First-principles data

Crystal  Space group  System  Theory  Result
α-FeP<sub>4</sub>  -  at a temperature of 600 K  DFT-r2SCAN  median phonon mean free path for heat conduction 42 nm; median v<sub>g</sub> of heat-carrying phonons 4.6 km s⁻¹; median τ of heat-carrying phonons 9.0 ps
ZrCuAg  P-6m2  -  DFT-r2SCAN  volume-normalized absorption cross section of a small nanosphere in water (400–700 nm) 15 μm²/μm³; volume-normalized absorption cross section of a small nanosphere in water (700–1350 nm) 4.5 μm²/μm³